r2SCAN meta-GGA gives L12-ordered Fe3Pt a lowest optical phonon frequency at Γ (imaginary shown as negative) of 117.1 1/cm.

HSE06 hybrid DFT predicts that ordered Ga0.5Al0.5As0.75Sb0.25 (Cmm2, No. 35) (uniaxial [010] strain of +3%, laterally clamped) has a lowest optical phonon frequency at Γ (imaginary shown as negative) of 75.62 1/cm.

PET-MAD-S 1.6+D3(BJ) (machine-learned potential) predicts that hexagonal tungsten disilicide (+1% biaxial strain parallel to (10-10)) has a lowest optical phonon frequency at Γ (imaginary shown as negative) of 151.5 1/cm.

rVV10 predicts that CaPb2I6 (calcium lead iodide) (C2/m, No. 12) has a lowest optical phonon frequency at Γ (imaginary shown as negative) of 16.10 1/cm.

DFT (PBEsol) gives the Hf-Mn-Ga compound Hf2Mn3Ga (R-3m, No. 166) a lowest optical phonon frequency at Γ (imaginary shown as negative) of 109.3 1/cm.

SevenNet-0+D3(BJ) (machine-learned potential) gives Al2Se5 (C2/m) a lowest optical phonon frequency at Γ (imaginary shown as negative) of -113.3 1/cm.

PET-OMat-S+D3(BJ) (machine-learned potential) gives beta-indium monoselenide (P6_3/mmc, No. 194) (uniaxial [1-100] strain of +2%, laterally clamped) a lowest optical phonon frequency at Γ (imaginary shown as negative) of 15.99 1/cm.

HSE06 hybrid DFT predicts that CaMgSbH (P4/nmm, No. 129) (lattice fixed to that of CaMgBiH) has a lowest optical phonon frequency at Γ (imaginary shown as negative) of 73.28 1/cm.

DFT (PBEsol) gives chalcopyrite zinc tin nitride (at a pressure of 2.5 GPa) a lowest optical phonon frequency at Γ (imaginary shown as negative) of 135.9 1/cm.

DFT (PBEsol) predicts that dinickel boride (I4/mcm, No. 140) has a lowest optical phonon frequency at Γ (imaginary shown as negative) of 159.1 1/cm.

DFT (PBEsol) gives Sc2ZnGeO6 (R-3, No. 148) a lowest optical phonon frequency at Γ (imaginary shown as negative) of 122.8 1/cm, a one-third of the trace of the high-frequency dielectric tensor of 4.644, a κ_l,avg (300 K) of 6.443 W m-1 K-1, a κ_lat ⊥ c at 300 K of 6.487 W m-1 K-1, a κ_ph ∥ c at 300 K of 6.355 W m-1 K-1 and a Tr(κ_L)/3 at 300 K with zero isotopic mass variance of 6.493 W m-1 K-1.

HSE06 hybrid DFT gives ordered In0.25Ga0.75P0.75As0.25 (Amm2, No. 38) (+1% [001] uniaxial strain) a lowest optical phonon frequency at Γ (imaginary shown as negative) of 62.77 1/cm.